First-principles data

AgSnSbTe3 (#11) was studied in r2SCAN+rVV10, where its quadrupole coupling size (Sb) equals 22.6 MHz and its highest NQR line (Sb) equals 6.74 MHz.

Zr3GeN2 (#194) was studied in r²SCAN, where its quadrupole coupling size (N) equals 0.115 MHz and its highest NQR line (N) equals 0.086 MHz.

Within r²SCAN, Hf2VPt (P4/mmm) is found to have a quadrupole coupling size (V) of 4.24 MHz and a highest NQR line (V) of 0.909 MHz.

LaTc3O12 (R3c) was studied in r²SCAN, where its quadrupole coupling size (Tc) equals 23.7 MHz and its highest NQR line (Tc) equals 3.89 MHz.

MnAu2Zn2 (#12) was studied in r²SCAN, where its quadrupole coupling size (Zn) equals 6.06 MHz and its highest NQR line (Zn) equals 1.82 MHz.

Within r²SCAN, ThIr2Zn2 (#123) is found to have a quadrupole coupling size (Zn) of 32.8 MHz and a highest NQR line (Zn) of 9.55 MHz.

Within r2SCAN+rVV10, BaSrMgCl6 (P-31c) is found to have a quadrupole coupling size (Sr) of 22.9 MHz, a highest NQR line (Sr) of 3.82 MHz, a field gradient Vzz (Mg) of -0.055 ×10²¹ V/m², a field gradient's asymmetry (Mg) of 0.00, a quadrupole coupling size (Mg) of 0.263 MHz and a highest NQR line (Mg) of 0.079 MHz.

C8H10N2OS (P-1) was studied in r2SCAN+rVV10, where its quadrupole coupling size (S) equals 36.8 MHz and its highest NQR line (S) equals 18.7 MHz.

Within r²SCAN, RbSb(SO4)2 (#155) is found to have a quadrupole coupling size (Sb) of 47.4 MHz, a highest NQR line (Sb) of 14.2 MHz, a field gradient Vzz (S) of -2.87 ×10²¹ V/m², a field gradient's asymmetry (S) of 0.00, a quadrupole coupling size (S) of 4.81 MHz and a highest NQR line (S) of 2.41 MHz.

Mg2Au6Zn (#136) was studied in r²SCAN, where its quadrupole coupling size (Zn) equals 7.84 MHz and its highest NQR line (Zn) equals 2.34 MHz.

Rb2LiGaBi2 (Ibam) was studied in r2SCAN+rVV10, where its quadrupole coupling size (Li) equals 0.065 MHz, its highest NQR line (Li) equals 0.037 MHz, its field gradient Vzz (Ga) equals 1.30 ×10²¹ V/m², its field gradient's asymmetry (Ga) equals 0.23, its quadrupole coupling size (Ga) equals 5.38 MHz and its highest NQR line (Ga) equals 2.71 MHz.

LiGaOS (#26) was studied in r²SCAN, where its quadrupole coupling size (Ga) equals 12.2 MHz, its highest NQR line (Ga) equals 6.10 MHz, its field gradient Vzz (O) equals 6.92 ×10²¹ V/m², its field gradient's asymmetry (O) equals 0.76, its quadrupole coupling size (O) equals 4.28 MHz and its highest NQR line (O) equals 1.18 MHz.

RbMgGaF6 (#74) was studied in r²SCAN, where its quadrupole coupling size (Mg) equals 6.62 MHz, its highest NQR line (Mg) equals 1.97 MHz, its field gradient Vzz (Ga) equals 4.88 ×10²¹ V/m², its field gradient's asymmetry (Ga) equals 0.16, its quadrupole coupling size (Ga) equals 20.2 MHz and its highest NQR line (Ga) equals 10.1 MHz.

Within r²SCAN, NbMnCoIr (#47) is found to have a quadrupole coupling size (Mn) of 14.8 MHz, a highest NQR line (Mn) of 4.41 MHz, a field gradient Vzz (Co) of 1.60 ×10²¹ V/m², a quadrupole coupling size (Co) of 16.2 MHz and a highest NQR line (Co) of 3.47 MHz.

Within r2SCAN+rVV10, SrCaSnCl6 (#102) is found to have a quadrupole coupling size (Ca) of 0.861 MHz, a highest NQR line (Ca) of 0.173 MHz, a field gradient Vzz (Sn) of 1.96 ×10²¹ V/m² and a field gradient's asymmetry (Sn) of 0.63.

Li2Pb3ThTe6 (C2/m) was studied in r2SCAN+rVV10, where its quadrupole coupling size (Th) equals 307 MHz and its highest NQR line (Th) equals 89.2 MHz.